Calculated properties

According to MACE-MPA-0 (machine-learned potential), Mo2CrMn3 (space group #166) (+1% biaxial strain in (0001), no Poisson relaxation) has a minimum optical phonon frequency ω_min at the Γ point (imaginary modes negative) of 47.28 cm-1.

According to HSE06, Hg2SeS (space group #12) has a minimum optical phonon frequency ω_min at the Γ point (imaginary modes negative) of -88.71 cm-1.

At the MACE-MPA-0 (machine-learned potential) level, Cs6B2AsP3 (space group #1) shows a minimum optical phonon frequency ω_min at the Γ point (imaginary modes negative) of 28.85 cm-1.

According to rev-vdW-DF2, Au2GeSe3 (space group Imm2) has a minimum optical phonon frequency ω_min at the Γ point (imaginary modes negative) of -25.61 cm-1.

At the PET-MAD-S 1.6 (machine-learned potential) level, Ca8AgPd3 (space group #89) shows a minimum optical phonon frequency ω_min at the Γ point (imaginary modes negative) of -29.80 cm-1.

According to r²SCAN, Cd2HgBeS4 (space group #25) has a minimum optical phonon frequency ω_min at the Γ point (imaginary modes negative) of 29.62 cm-1.

According to vdW-DF3-opt2, InSiS3 (space group #162) (-0.5% biaxial strain parallel to (0001)) has a minimum optical phonon frequency ω_min at the Γ point (imaginary modes negative) of 46.74 cm-1.

At the r²SCAN level, K3ZnF6 (space group #2) (+1.5% biaxial strain parallel to (001)) shows a minimum optical phonon frequency ω_min at the Γ point (imaginary modes negative) of 59.02 cm-1.